Simulation summary

r²SCAN+rVV10 run on monoclinic C12H12B2N4 [P2_1/c] finished: energy above hull = 190 meV/atom, cohesive energy = 5.24 eV/atom, density = 1.42 g/cm³
r2SCAN run on tetragonal Ba2Pt4CuSn3 [P-4m2] finished: resistivity times mean free path along worst axis = 32.3 ×10⁻¹⁶ Ω m²
r²SCAN+rVV10+SOC run on rhombohedral Sn3TeSe5 [R3], +1.5% biaxial strain in the (0001) plane finished: volume = 27.9 Å³/atom
r²SCAN+rVV10 run on tetragonal BiIn3Te2 [I4/mmm] finished: field gradient Vzz (Bi) = 13.8 ×10²¹ V/m², field gradient's asymmetry (Bi) = 0.00, quadrupole coupling size (Bi) = 141 MHz, highest NQR line (Bi) = 23.5 MHz
r2SCAN run on monoclinic ordered Cs0.4Li0.6At [C2/m], +3.6% biaxial strain in the (100) plane (remark: without LO-TO splitting) finished: top optical phonon = 271 cm-1
r2SCAN run on Co4NiRh [P-1] finished: plasma frequency = 5.11 eV, rms Fermi velocity = 3.55 ×10⁵ m/s, resistivity times mean free path = 9.31 ×10⁻¹⁶ Ω m², lowest plasma frequency = 4.65 eV, highest plasma frequency = 5.48 eV, resistivity times mean free path along best axis = 8.34 ×10⁻¹⁶ Ω m²
r²SCAN+U shifted to the HSE06 gap run on CsFeGaF6 [C2] finished: onset of direct absorption at 1 per μm = 7.17 eV, computed onset above band gap = 3.56 eV, onset of direct absorption at 10 per μm = 8.14 eV, direct absorption at 589 nm = 0.00 per μm, efficiency of an ideal solar cell 0.5 μm thick by direct absorption = 0.0 %
r2SCAN run on Cr3Pd [Pm-3n], on the lattice of V3Pd (remark: doubtful) finished: density of states within about 0.2 eV of the Fermi level = 0.727 states/eV per atom
r2SCAN run on trigonal TaMn8Ru3 [P3m1] finished: field gradient Vzz (Ta) = -8.61 ×10²¹ V/m², field gradient's asymmetry (Ta) = 0.28, quadrupole coupling size (Ta) = 660 MHz, highest NQR line (Ta) = 140 MHz
HSE06 + SOC run on KCN [Pmmn], electrons finished: highest power factor over relaxation time (300 K) = 9.8 ×10¹⁰ W/(m K² s), highest power factor over relaxation time (600 K) = 29 ×10¹⁰ W/(m K² s), highest power factor over relaxation time (900 K) = 47 ×10¹⁰ W/(m K² s)
SevenNet-0 (machine-learned potential) run on tetragonal YPdAuAg(100) surface [I-4m2], 4.2 Å film finished: surface energy = 0.90 J/m2
r²SCAN+rVV10 run on NaReO2F4 [P-421m] finished: mean Bader charge (Na) = 0.91 e, mean Bader charge (Re) = 3.23 e, mean Bader charge (O) = -0.70 e, mean Bader charge (F) = -0.69 e
r2SCAN run on tetragonal Zn9Ga2Al [P4/mmm] finished: computed band gap = 0.00 eV
r²SCAN+rVV10 run on triclinic NaSCN·2H2O [P-1] finished: mean Bader basin volume (Na) = 8.7 Å³, mean Bader basin volume (C) = 11.3 Å³, mean Bader basin volume (O) = 20.3 Å³, mean Bader basin volume (N) = 21.5 Å³, mean Bader basin volume (H) = 2.3 Å³, mean Bader basin volume (S) = 30.4 Å³
G0W0+BSE run on tetragonal ordered Ba0.5Ca0.5TiO3 [P4/mmm] finished: binding energy of the lowest direct exciton = 0.497 eV, refractive index at 589 nm with excitons = 2.497
SevenNet-l3i5 (machine-learned potential) run on monoclinic Mg2Zn2HfSnO8 [C2/m] finished: lowest optical phonon at the zone centre (negative if imaginary) = 83.03 cm⁻¹
r²SCAN+U run on GdFeO3-type YTiO3 finished: energy above hull = 0.0 meV/atom, density = 5.28 g/cm³
r²SCAN with HSE06 band edges run on monoclinic RuPSe [P2_1/c], O substitutional on Se (O_Se), in the growth that favours it most (remark: further charges may be stable) finished: formation energy with Fermi level in mid gap = 2.29 eV
r2SCAN run on orthorhombic Nb3Rh4Pd [Pmma] finished: resistivity times mean free path along worst axis = 23.1 ×10⁻¹⁶ Ω m²
AM05 run on cubic Y3InN [Pm-3m], +1.5% biaxial strain in the (001) plane finished: volume = 22.3 Å³/atom
r²SCAN+rVV10 shifted to the HSE06 gap run on orthorhombic C3H4BrN3O3Pb [Pna2_1] finished: onset of direct absorption at 1 per μm = 4.33 eV, computed onset above band gap = 0.02 eV, onset of direct absorption at 10 per μm = 5.61 eV, direct absorption at 589 nm = 0.00 per μm, efficiency of an ideal solar cell 0.5 μm thick by direct absorption = 0.0 %
CCSD(T) embedded in RPA+ run on yttria, migration of the Na interstitial, bixbyite, q = +1 (remark: this method missed its lab check) finished: migration barrier (in all three dimensions) = 1.12 eV
PBEsol run on triclinic Cs2Au2HfSe3S [P1], on the lattice of Cs2Ag2HfSe3S (remark: doubtful) finished: static permittivity = 10.6
r²SCAN with HSE06 band edges run on PtCoO2/Ga2AsSb (001) (remark: this method failed its lab check) finished: electron barrier = 0.15 eV, hole barrier = 0.26 eV
r2SCAN run on triclinic Ag6BiF12(001) surface [P-1], F-terminated, with Ag and F beneath, from the bulk band edges finished: surface electron affinity = 6.19 eV
r2SCAN run on monoclinic Ta6Nb5 [C2/m] finished: permittivity at 633 nm (ε1) = -3.0, permittivity at 633 nm (ε2) = 10
r2SCAN run on Y5Si3/Si (100), with Mo segregated at the interface finished: interface energy = 0.46 J/m²
r²SCAN+rVV10 run on triclinic C28H28MnN6O12 [P-1] finished: magnetisation = 0.084 T
r2SCAN run on orthorhombic lithium tantalate [Pnma] finished: computed band gap = 3.18 eV; vs measured: LiTaO3 (R3c): band gap 4.7 eV
r2SCAN run on orthorhombic CsNiHfS3 [Cmcm] finished: magnetisation = 0.083 T, spin polarisation at Fermi level = -100 %
PBEsol run on ScVO4 [P2/c] (remark: doubtful: two programs disagree under PBEsol) finished: static permittivity = 42.6
HSE06 + SOC run on monoclinic ordered Ga0.125Al0.875N [Cm], mobile holes (h⁺) finished: Seebeck coefficient at 300 K (doping 1e+18 per cm³) = 543 μV/K, Seebeck coefficient at 300 K (doping 1e+19 per cm³) = 347 μV/K, Seebeck coefficient at 300 K (doping 1e+20 per cm³) = 164 μV/K, Seebeck coefficient at 300 K (doping 1e+21 per cm³) = 73 μV/K